DFT results

When Fe7Ni3PdRh3 in #99 is calculated with PET-OMat-S (machine-learned potential), the unit-cell volume (Z = 1) is 172.2 Å³ and the volume per atom is 12.30 Å³. When NbSnTi2 in #225 is calculated with rMS-RPBEl, the unit cell volume (Z = 4) is 285.0 Å³ and the volume per atom is 17.82 Å³. When Mn5PdPt4 in #47 is calculated with r2SCAN meta-GGA, the volume of the conventional unit cell is 146.9 Å³ and the number of atoms in the cell is 10. We ran r2SCAN meta-GGA on CoGa2Ti in #63 and found that its cell volume V (Z = 4) is 222.9 Å³ and its volume per atom is 13.93 Å³. We ran DFT (PBEsol) on Ag4CaSr5Zn2 in #12 and found that its volume of the unit cell (24 atoms) is 660.2 Å³. We ran HSE06 hybrid DFT on InO2PS2 in #1 and found that its volume of the unit cell (6 atoms) is 132.4 Å³. When rock-salt ScN in Fm-3m is calculated with CHGNet 0.3.0 (machine-learned potential), the volume of the conventional unit cell is 92.51 Å³, the number of formula units Z is 4 and the volume per atom is 11.56 Å³. We ran PET-OMat-S (machine-learned potential) on Ca6Ni3Pd2Rh in Immm and found that its unit cell volume (24 atoms) is 497.4 Å³.